First-principles data

Within r2SCAN, Sn_Si substitutional impurity at the TiSi(010)∥Si(110) interface (incorporated dose: 1.59x10^14 at/cm2) (remark: an idealized interface; this method failed its lab check) is found to have an electron barrier height of 0.35 eV and a hole Schottky barrier height of 0.43 eV. hexagonal TaSi2(0001) deposited on tetragonal LaCuOS(102), lattice match 3 was studied in r2SCAN+rVV10 with HSE06 band edges (remark: this method failed a lab check: a barrier's change between two metals on one substrate), where its barrier height ΦBn equals 1.43 eV and its barrier height ΦBp equals 1.43 eV. a BaSi6/Si(001) Schottky contact, with B segregated at the interface was studied in r2SCAN with HSE06 band edges (remark: this method failed its lab check), where its barrier height ΦBn equals 0.81 eV and its barrier height ΦBp equals 0.31 eV. Within r2SCAN+rVV10 with HSE06 band edges, Pnma Pt2Ge3(100) on P63mc CdS(10-10) (remark: this method failed a lab check: a barrier's change between two metals on one substrate) is found to have a barrier height ΦBn of 0.216 eV and a barrier height ΦBp of 1.98 eV. Within r2SCAN+rVV10 with HSE06 band edges, hexagonal Ru(10-11) deposited on 4H SiC(11-20) (remark: this method failed a lab check: a barrier's change between two metals on one substrate) is found to have a barrier height ΦBn of 1.39 eV and a barrier height ΦBp of 1.75 eV. P-6m2 WN(10-10) on Fd-3m Co3O4(100), fit 2 was studied in r2SCAN+rVV10 with HSE06 band edges (remark: this method failed a lab check: a barrier's change between two metals on one substrate), where its barrier height ΦBn equals 1.19 eV and its barrier height ΦBp equals 2.01 eV. Within r2SCAN+rVV10 with HSE06 band edges, hexagonal NbB2(10-11) deposited on rhombohedral Ga2O3(0001) (remark: this method failed a lab check: a barrier's change between two metals on one substrate) is found to have a barrier height ΦBn of 1.55 eV and a barrier height ΦBp of 3.09 eV. Within r2SCAN with HSE06 band edges, a Ti5Si3/ZnSe(001) Schottky contact (remark: this method failed a lab check: a barrier's change between two contacts on one III–V crystal; this method failed a lab check: a barrier's change between two nitrides or other such compounds on Si or Ge) is found to have a barrier height ΦBn of 1.05 eV and a barrier height ΦBp of 1.24 eV. orthorhombic BaAg2(011) deposited on orthorhombic K2PtS2(011) was studied in r2SCAN+rVV10 with HSE06 band edges (remark: this method failed a lab check: a barrier's change between two metals on one substrate), where its barrier height ΦBn equals 0.52 eV and its barrier height ΦBp equals 1.89 eV. NaCl-type ThGe(100) deposited on cubic FeSi(100) was studied in r2SCAN+rVV10 with HSE06 band edges (remark: this method failed a lab check: a barrier's change between two metals on one substrate), where its barrier height ΦBn equals 0.80 eV and its barrier height ΦBp equals 0.66 eV. monolayer TiS3 on Sb(0001) was studied in r2SCAN+rVV10 with HSE06 band edges (remark: this method failed a lab check: a barrier's change between two contacts, against spectra), where its barrier height ΦBn equals 0.264 eV and its barrier height ΦBp equals 0.851 eV. Within r2SCAN+rVV10 with HSE06 band edges, orthorhombic Co2Si(101) deposited on cubic CdS(110) (remark: this method failed a lab check: a barrier's change between two metals on one substrate) is found to have a barrier height ΦBn of -0.0166 eV and a barrier height ΦBp of 2.13 eV. fcc Ni(110) deposited on half-Heusler TmNiSb(110) was studied in r2SCAN+rVV10 with HSE06 band edges (remark: this method failed a lab check: a barrier's change between two metals on one substrate; 4f levels left out), where its barrier height ΦBn equals 0.23 eV and its barrier height ΦBp equals 0.15 eV. a Pd/AlSb(110) Schottky contact was studied in r2SCAN with HSE06 band edges (remark: this method failed a lab check: a barrier's change between two contacts on one III–V crystal; this method failed a lab check: a barrier's change between two nitrides or other such compounds on Si or Ge), where its barrier height ΦBn equals 0.95 eV and its barrier height ΦBp equals 0.62 eV. Within r2SCAN+rVV10 with HSE06 band edges, tetragonal MoO2(100) deposited on hexagonal ZnS(10-10) [4H polytype] (remark: this method failed a lab check: a barrier's change between two metals on one substrate) is found to have a barrier height ΦBn of 2.37 eV and a barrier height ΦBp of 1.07 eV. Ti2Pd on AlGaN2(000-1) was studied in r2SCAN with HSE06 band edges (remark: this method failed its lab check), where its barrier height ΦBn equals 1.33 eV and its barrier height ΦBp equals 2.85 eV.